* WRh3Ir2 in Pmmn: DFT-r2SCAN bare conduction-electron plasma energy Ep 4.04 eV, minimum unscreened ħω_p over polarizations 3.29 eV, plasmonic figure of merit −ε′/ε″ at 633 nm 0.14, solar absorptance at zero transmittance 30 %, visible light transmittance of a 10 nm film 10 %, spectral width of the indefinite-permittivity range 0.00 eV
* orthorhombic NaRe2O2Cl6 in Immm: r²SCAN+rVV10 bare conduction-electron plasma energy Ep 3.45 eV, minimum unscreened ħω_p over polarizations 0.10 eV, energy of the lowest plasmon mode 2.38 eV, threshold photon energy ħω_ib for interband absorption 2.48 eV, transparency window width above the plasmon energy 0.10 eV, solar absorptance at zero transmittance 60 %
* tetragonal Sc2NiZnC in P4/mmm: DFT-r2SCAN bare conduction-electron plasma energy Ep 3.70 eV, minimum unscreened ħω_p over polarizations 3.49 eV, energy of the lowest plasmon mode 14.25 eV, solar absorptance at zero transmittance 47 %, visible light transmittance of a 10 nm film 29 %, spectral width of the indefinite-permittivity range 0.00 eV
* Pd2Pt3Ag in P-3m1: DFT-r2SCAN bare conduction-electron plasma energy Ep 6.39 eV, minimum unscreened ħω_p over polarizations 4.39 eV, plasmonic figure of merit −ε′/ε″ at 633 nm 0.99, solar absorptance at zero transmittance 24 %, visible light transmittance of a 10 nm film 23 %, spectral width of the indefinite-permittivity range 0.00 eV
* tetragonal HfTi3Pd2 in P4mm: DFT-r2SCAN bare conduction-electron plasma energy Ep 4.23 eV, minimum unscreened ħω_p over polarizations 3.42 eV, energy of the lowest plasmon mode 12.39 eV, plasmonic figure of merit −ε′/ε″ at 633 nm 0.33, solar absorptance at zero transmittance 39 %, visible light transmittance of a 10 nm film 20 %
* hexagonal CaPtAs in P-6m2: DFT-r2SCAN bare conduction-electron plasma energy Ep 4.94 eV, minimum unscreened ħω_p over polarizations 1.12 eV, energy of the lowest plasmon mode 13.87 eV, plasmonic figure of merit −ε′/ε″ at 633 nm 0.62, solar absorptance at zero transmittance 48 %
* orthorhombic MnCuGaAl in Pmmm: DFT-r2SCAN bare conduction-electron plasma energy Ep 6.42 eV, minimum unscreened ħω_p over polarizations 6.12 eV, energy of the lowest plasmon mode 16.82 eV, plasmonic figure of merit −ε′/ε″ at 633 nm 0.02, solar absorptance at zero transmittance 40 %, visible light transmittance of a 10 nm film 27 %
* LaCo2GeP in I4mm: DFT-r2SCAN bare conduction-electron plasma energy Ep 4.00 eV, minimum unscreened ħω_p over polarizations 3.56 eV, energy of the lowest plasmon mode 15.77 eV, solar absorptance at zero transmittance 51 %, visible light transmittance of a 10 nm film 35 %, spectral width of the indefinite-permittivity range 0.00 eV